DFT results

DFT (r2SCAN) gives wollastonite (CaSiO3) [P-1] a rate of change of band-gap energy with temperature at 300 K of -1.04 meV/K, an energy gap shift due to zero-point motion of -751 meV, a band-gap renormalisation ΔEg at T = 300 K of -920 meV, an Eg(300 K) − Eg(0 K) of -169 meV and a directionally averaged high-frequency permittivity of 2.70.
DFT (r2SCAN) predicts that CdZn3Se4 [Amm2] has a slope of Eg(T) at 300 K from lattice expansion alone of -0.06 meV/K, an implicit (lattice dilation) part of the zero-point bandgap correction of -13 meV and a ΔEg(300 K) from thermal expansion (incl. zero-point) of -22 meV.
DFT (r2SCAN) gives high-temperature clinoenstatite (MgSiO3) [C2/c] a (∂Eg/∂T)_V at 300 K of -0.72 meV/K, an explicit (electron-phonon) part of the zero-point shift of Eg of -694 meV and a constant-volume vibrational band-gap renormalisation at 300 K of -799 meV.
DFT (r2SCAN) predicts that tetragonal CuGaSiSe4 [I-4] has a rate of change of band-gap energy with temperature at 300 K of -0.62 meV/K, an energy gap shift due to zero-point motion of -94 meV, a band-gap renormalisation ΔEg at T = 300 K of -227 meV, an Eg(300 K) − Eg(0 K) of -133 meV and a directionally averaged high-frequency permittivity of 7.50.